Simulation summary

ScCr2As2 [P-3m1]; r²SCAN+rVV10; cell volume V: 1297 Å³; number of atoms in the cell: 75
BaSrTa2O6 [P4/mmm]; DFT (PBE); cell volume V: 135.9 Å³; number of atoms in the cell: 10; volume per atom: 13.59 Å³
TiV2S7 [P21/m]; r²SCAN+rVV10; cell volume V: 1469 Å³; number of formula units Z: 8; volume per atom: 18.36 Å³
monoclinic dysprosium orthoniobate; DFT (PBEsol); cell volume V: 291.2 Å³; number of formula units Z: 4
EuBrI [Pnma]; PBE+U; cell volume V (Z = 4): 406.9 Å³
Cd4Zn2Al [I4/mmm]; r2SCAN meta-GGA; cell volume V: 284.0 Å³; number of formula units Z: 2; volume per atom: 20.29 Å³
Nb3Ta [Fmmm]; SG4; cell volume V (32 atoms): 562.3 Å³; volume per atom: 17.57 Å³
Pt5Ga [P-1]; HSEsol; cell volume V (6 atoms): 87.87 Å³; volume per atom: 14.65 Å³
LaAuO3 [Ama2]; r2SCAN meta-GGA; cell volume V (Z = 4): 303.0 Å³; volume per atom: 15.15 Å³
Lu2YBiO6 [R3]; DFT (PBEsol); cell volume V (hexagonal axes, Z = 3): 428.2 Å³
Lu2Nb2SiO9 [C2/m]; DFT (PBEsol); cell volume V: 662.4 Å³; number of formula units Z: 4
KMnW2O8 [P-1]; r²SCAN+U; cell volume V (24 atoms): 311.3 Å³
W2MoGe2Si4 [Cm]; DFT (PBEsol); cell volume V (Z = 2): 249.1 Å³; volume per atom: 13.84 Å³
C17H14N2O2 [P-1]; r²SCAN+rVV10; cell volume V (70 atoms): 646.1 Å³; volume per atom: 9.230 Å³
rhombohedral molybdenum(IV) selenide; rVV10; cell volume V (hexagonal axes, 9 atoms): 191.7 Å³
WRh2Al [P4/mmm]; OFR2; cell volume V: 55.15 Å³; number of atoms in the cell: 4